Simulation summary

- BaAgNbS4 (P21/m): r2SCAN+rVV10 electrons per atom (filled shells, Ag 4d) 9.8, band centre from the valence band top (filled shells, Ag 4d) -3.12 eV, electrons per atom (filled shells, Ba 5p) 6.0, band centre from the valence band top (filled shells, Ba 5p) -12.60 eV, electrons per atom (filled shells, Nb 4d) 3.9, electrons per atom (filled shells, S 3p) 4.8
- AlGaCa (P4/nmm): DFT-r2SCAN unscreened plasma energy of free electrons 3.26 eV, least unscreened plasma energy over polarisations 1.35 eV, lowest plasmon 12.87 eV, sunlight absorbed by an opaque piece 45 %, daylight through a 10 nm film 13 %, width of hyperbolic range 0.35 eV
- Rb2Li2US4 (C2/m): r2SCAN+rVV10 electron effective mass 34.00 m_e
- Al3ScInN5 (R3m): DFT-r2SCAN lowest optical phonon at the zone centre (negative if imaginary) 71.27 cm⁻¹, mean electronic relative permittivity 5.247, long-wavelength refractive index (mean over directions) 2.291
- PuBaCl6 (R-3): r2SCAN+rVV10 energy above hull 56 meV/atom, cohesive energy 4.15 eV/atom, density 3.89 g/cm³, formation energy with spin-orbit coupling -2.443 eV/atom
- corundum divanadium trioxide (R-3c), -1% biaxial strain in the (10-10) plane: DFT-HSE06 magnetic moment 0.80 μB/atom
- TaTiSi3C5 (Cm): DFT-r2SCAN density of states within about 0.4 eV of the Fermi level 0.189 states/eV per atom, energy of mixing from Ti2Si3C5 and Ta2Si3C5 in the Cm structure -12.14 meV/atom
- VNa3Te4 (R3m): DFT-HSE06 electron effective mass 0.69 m_e
- Au6MgGe (I4/mmm): DFT-r2SCAN permittivity at 633 nm (ε1) -12, permittivity at 633 nm (ε2) 16
- VCu3TeS3 (R3m): DFT-r2SCAN calculated least direct gap 1.36 eV, calculated band gap with spin-orbit coupling 0.88 eV
- BaYAu2Ge2 (P-3m1): DFT-r2SCAN field gradient Vzz (Ba) -4.90 ×10²¹ V/m², field gradient's asymmetry (Ba) 0.00, quadrupole coupling size (Ba) 27.9 MHz, highest NQR line (Ba) 14.0 MHz, field gradient Vzz (Y) 3.56 ×10²¹ V/m², field gradient's asymmetry (Y) 0.00
- Ti4N5 (I4/m): DFT-r2SCAN (remark: metallic, and in good metals electrons carry most of the heat) electronic thermal conductivity by Wiedemann Franz at 300 K 9.6 W/(m K), bulk over shear modulus 1.41, longitudinal sound speed 9.86 km/s, transverse sound speed 5.96 km/s, mean sound speed 6.59 km/s, Debye temperature 905 K, minimum lattice thermal conductivity 2.6 W/(m K)
- Sr5SnSe6 (C2/m): r2SCAN+rVV10 elastic constant (C44) 39.9 GPa, elastic constant (C55) 39.9 GPa, elastic constant (C66) 30.0 GPa, elastic constant (C15) -13.8 GPa, elastic constant (C25) 13.7 GPa, elastic constant (C35) 0.0 GPa
- Ga6Yb (P4/nbm): DFT-r2SCAN colour CIELAB (L*) 84, colour CIELAB (a*) -1, colour CIELAB (b*) 0.00, colour CIELAB (C*) 1
- amorphous Mo59Ta41: DFT-r2SCAN (remark: a learned potential made the glass) Kubo-Greenwood resistivity at 300 K 116 μΩ cm
- MoCrP2 (P-3m1): PBEsol+DMFT largest lasting moment of a d shell in the paramagnet 0.424 μB, largest instantaneous moment of a d shell 1.971 μB, mass enhancement of the quasiparticles 1.325
- Ni7GeSi16 (Fm-3m): DFT-r2SCAN bulk modulus 147 GPa
- Ge6Si15As33Se46 glass: a learned potential density 3.820 g/cm³, number density 33.046 atoms/nm³, mean coordination 2.755
- GaSb0.75P0.25–Al0.8125In0.1875P heterointerface on a (110) In0.1875Ga0.8125As substrate: HSE06 with spin–orbit coupling electron barrier from the first layer into the second -0.0149 eV, hole barrier from the first layer into the second 1.51 eV, calculated first layer's gap 0.528 eV, calculated second layer's gap 2.02 eV
- double perovskite WMgGdNaO6: DFT-r2SCAN distance to the next valence band of its spin 0.01 eV
- Li2EuGeS4 (I-42m): r2SCAN and HSE06 largest shear thickness coupling k2 1.9 %, largest clamped film e31f 0.42 C/m², largest harvesting figure 2.0 GPa
- Au7Ca (Fm-3m): DFT-r2SCAN states at the Fermi level 0.38 per eV per atom
- Zr2CuNaF11 (P-1), neutral Na_Zr center, 30-atom cell, from the pure elements: DFT-r2SCAN formation energy 14.05 eV
- Li2AcBS4 (I-42m): DFT-r2SCAN nearest neighbours (B–S) 1.95 Å, nearest neighbours (Li–S) 2.46 Å, nearest neighbours (Ac–S) 3.09 Å
- BaGeOF4 (Pbcm), at 600 K: DFT-r2SCAN median speed (heat carriers along the worst direction) 1.7 km/s, median lifetime (heat carriers along the worst direction) 4.2 ps
- Ba3F8 (Cm): DFT-HSE06 calculated band gap 3.24 eV
- Pt3Y/amorphous HfSiO4 interface: DFT-r2SCAN (remark: a learned potential made the glass; this method failed a lab check: effective work function on HfO₂) effective work function 4.49 eV
- AgGaGeS4 (silver gallium germanium sulfide) (I-4): r2SCAN with HSE06 band edges p type limit above valence band 0.75 eV, n type limit below conduction band 1.02 eV
- UAgLi2Cl8 (P-1): DFT-HSE06 sizes of the largest moments within atomic spheres (U) 1.06 μB
- HfY2N3 (I4/mmm): DFT-r2SCAN elastic constant (C11) 384 GPa, elastic constant (C12) 117 GPa, elastic constant (C13) 88.6 GPa, elastic constant (C33) 413 GPa, elastic constant (C44) 142 GPa, elastic constant (C66) 158 GPa
- W2SrO6 (C2/m): r2SCAN+U density 7.07 g/cm³
- Ta5N3 (P31m): DFT-r2SCAN formation energy -1.03 eV/atom